Formula; Symmetry; Case; Theory; Remark; Result; experimental value
Mg2 N1 O1 Y6; Fm-3m, No. 225; -; r2SCAN meta-GGA; -; "imaginary part of the dielectric constant due to interband transitions at 3 eV 10; imaginary part of the dielectric constant due to interband transitions at 5 eV 3.5"; -
B2 Cr1 Fe1; Pmc2_1, No. 26; -; r2SCAN meta-GGA; -; "ħω_p 2.94 eV; √⟨v_F²⟩ 2.58 ×10⁵ m/s; ρ0λ product 16.0 ×10⁻¹⁶ Ω m²; minimum plasma frequency 2.59 eV; Drude plasma energy (maximum over directions) 3.11 eV; ρ0λ along the best axis 13.9 ×10⁻¹⁶ Ω m²"; -
As1 S5 Sc6 (131) surface; C2/m, No. 12; As1 S5 Sc6 termination above As1 S5 Sc6; r2SCAN meta-GGA; -; isotropic part of the surface stress tensor (positive for tension) 1.9 N/m; -
Au2 I4 Rb1 Tl1; I222, No. 23; -; r2SCAN+rVV10 shifted to the HSE06 gap; -; "refractive index along the a axis at 589 nm 2.51; refractive index along the b axis at 589 nm 2.47; refractive index at 589 nm for light polarized along c 2.25"; -
Cmcm ScSi(001) on Fm-3m Co2MnSi(211); -; -; r2SCAN+rVV10; -; "W_sep 3.24 J m⁻²; shortest film–substrate distance 2.24 Å; ΔΦ (film relative to the substrate) -0.604 eV"; -
Bi1 S2 Sb1 Sc4; C2/c, No. 15; -; r2SCAN+SOC; -; calculated VBM–CBM gap 0.00 eV; -
Nb1 S8 Ta3; R-3m, No. 166; -; HSE06+D3(BJ); without LO-TO splitting; highest optical phonon frequency at Γ 410 cm-1; -
Al2 Ca5 P6; Pbam, No. 55; -; r2SCAN meta-GGA; -; "max. phonon frequency 448 cm-1; arithmetic mean of the phonon frequencies 227 cm-1; Debye temperature from the mean phonon frequency 435 K; largest frequency gap in the phonon band structure 27 cm-1; zero-point energy (ZPE) 42.2 meV atom⁻¹; cv at 298 K 0.660 J/g·K"; -
non-crystalline Si-La-O-N (cation ratio Si:La = 59:41, N/(N+O) = 0.23); -; -; a learned potential; -; "mass density 4.379 g/cm^3; total atomic number density 69.875 atoms/nm³; cation coordination number (average) 5.309"; -
half-Heusler ZrRhSb; -; Te-for-Sb substitution, in the growth environment that most promotes this defect; r2SCAN with HSE06 band edges; further charges may be stable; defect formation energy at mid-gap -0.17 eV; -
K1 Se2 Ta1; P6_3/mmc, No. 194; -; r2SCAN meta-GGA; -; "ρ 6.936 g/cm^3; average nearest-neighbor distance ⟨dNN⟩ 2.773 Å; lattice parameter a 3.584 Å; c 16.27 Å; ⟨d⟩ from the Ta site to its 6 NNs 2.629 Å"; -
Li1 Na1 Rb2 Se2; P-4m2, No. 115; -; PET-MAD-S 1.6 (machine-learned potential); -; "C44 10.24 GPa; νH 0.278; longitudinal sound speed in the polycrystalline material 3.386 km s⁻¹; aggregate shear-wave velocity VS 1.878 km s⁻¹; Debye characteristic temperature from elastic data 203.1 K"; -
Sc2PBi; P63/mmc; -; HISS; -; lowest Γ-point phonon frequency excluding acoustic modes (imaginary reported as negative) 61.97 cm-1; -
Al6 Cu6 Y1; Immm, No. 71; -; r2SCAN meta-GGA; -; "imaginary part of the dielectric constant due to interband transitions at 3 eV 18; imaginary part of the dielectric constant due to interband transitions at 5 eV 7.4"; -
caesium hexafluorotitanate (Cs2TiF6); P-3m1, No. 164; -; r2SCAN meta-GGA; -; "Cs RMS displacement per axis at 298 K 0.142 Å; Ti RMS displacement per axis at 298 K 0.119 Å; F RMS displacement per axis at 298 K 0.159 Å"; -
C3 Ta2 V1; P4/mmm, No. 123; -; HSE06 hybrid DFT; doubtful: it includes the strain energy of another functional's geometry; enthalpy of formation -0.63 eV atom⁻¹; -
Si2(CN2)N2; Aea2; -; HSE06 hybrid DFT; -; static dielectric constant κ 6.3; -
SrCa2Pd2; P4/mbm; -; MACE-MPA-0 (machine-learned potential); -; "C44 21.19 GPa; νH 0.286; longitudinal sound speed in the polycrystalline material 3.564 km s⁻¹; aggregate shear-wave velocity VS 1.952 km s⁻¹; Debye characteristic temperature from elastic data 214.9 K"; -
C12H20N14Ni; P-1, No. 2; -; r2SCAN+rVV10 shifted to the HSE06 gap; -; "direct absorption onset at α = 1 μm⁻¹ 3.52 eV; calculated optical absorption onset relative to Eg 0.21 eV; direct absorption onset at α = 10 μm⁻¹ 3.96 eV; linear absorption coefficient (direct transitions, 589 nm) 0.00 per μm; ideal solar cell efficiency η (thickness L = 0.5 μm, direct absorption) 1.3 %"; -
Li1 Ru1 Si1 V1; F-43m, No. 216; temperature: 300; Boltzmann equation in the hybrid HSE06; -; "directionally averaged HSE06 κL at 300 K 35.4 W m⁻¹ K⁻¹; lattice contribution to the thermal conductivity at 300 K, minimized over direction (Boltzmann equation, HSE06 hybrid functional) 35.38 W m⁻¹ K⁻¹; lattice thermal conductivity anisotropy ratio κ_max/κ_min at 300 K (BTE, HSE06) 1.00; mean ratio of phonon linewidth to phonon frequency at 300 K from the Boltzmann equation with HSE06 force constants 0.30 %; fractional contribution of the wave-like channel to κph at T = 300 K (BTE, HSE06 force constants) 1.03 %"; -
TiAl; P21/m; -; DFT-LDA; doubtful: it includes the strain energy of another functional's geometry; enthalpy of formation -0.37 eV atom⁻¹; TiAl (L10 (γ), P4/mmm): formation enthalpy = -0.39 eV/atom (298 K)
Mn1 O7 Te1 V2; P-1, No. 2; -; r2SCAN+U; -; "Vzz at the Mn nucleus -0.97 ×10²¹ V/m²; EFG asymmetry parameter η at the Mn site 0.54; Mn quadrupolar coupling constant CQ (absolute value) 7.77 MHz; highest-frequency Mn NQR line 2.22 MHz; Vzz at the Te nucleus -48.1 ×10²¹ V/m²; EFG asymmetry parameter η at the Te site 0.20"; -
OsSbSe; P21/c; -; r2SCAN with spin–orbit coupling; The undoped crystal's own electrons and holes change the coefficient by 10 μV/K or more up to 10¹⁸ per cm³ at 900 K, and the second set's often at heavier doping and lower temperature too. Those values hang on the gap, and on giving electrons and holes the same relaxation time. r2SCAN usually makes a gap too narrow. HSE06 gives these bands a gap of 1.63 eV; "Seebeck coefficient along the maximum-conductivity direction at zero doping and T = 600 K 285 uV/K; Seebeck coefficient along the maximum-conductivity direction at zero doping and T = 900 K 134 uV/K; intrinsic Seebeck coefficient along the second most conductive axis at 600 K 100 uV/K; intrinsic Seebeck coefficient along the second most conductive axis at 900 K 3 uV/K; zero-doping Seebeck coefficient at 600 K in the third most conductive principal direction -14 uV/K; zero-doping Seebeck coefficient at 900 K in the third most conductive principal direction 43 uV/K"; -
Bi2 Mn1 Sr1; I4/mmm, No. 139; dilute Si impurity; r2SCAN+rVV10; "it replaces Bi; with a chemical potential of -0.29 eV for the replaced atom"; solution energy referenced to the solute's elemental chemical potential 0.35 eV; -
Ag2 Be1 Ge1 Se1 Te3; P1, No. 1; (001) in-plane biaxial strain of +3%, no out-of-plane cell relaxation; DD-RSH-CAM; -; calculated lowest direct bandgap 1.283 eV; -
Ag1 S2 Te1; Pmn2_1, No. 31; (010) in-plane biaxial strain of +2%, no out-of-plane cell relaxation; r2SCAN meta-GGA; -; "average nearest-neighbor distance ⟨dNN⟩ 2.375 Å; shortest Te nearest-neighbour distance 2.316 Å; maximum first-shell Te–neighbour separation r_max 2.380 Å"; -
Ba1 Cu2 Nb2 O7; I4/mmm, No. 139; -; DFT (PBEsol); -; cell volume per atom 12.7 Å³/atom; -
Cs2KCuF6 double perovskite; -; -0.8% equibiaxial strain in (111); PBEsol+D3(BJ); -; total magnetic moment per atom 0.20 μB per atom; -
Li1 N1 Ni1; Pmc2_1, No. 26; double counting: following, bands: pbesol, kelvin: 600; PBEsol+DMFT at 600 K; -; magnetic-ion share of the DMFT DOS at the gap edge where that share is smaller (0 if gapless or if a wide band sets the gap) 0.00 %; -
In2O(PO4); P-1; (01-1) surface, ending in O over O and In; r2SCAN meta-GGA; -; surface energy σ 1.12 J m⁻²; -
Na2LiP3O9·4H2O; P-1, No. 2; -; r2SCAN meta-GGA; -; hole effective mass at 7° from the b axis 22 m_0; -
CaBiO(PO4); P-1; -; r2SCAN meta-GGA; -; cell volume per atom 14.0 Å³/atom; -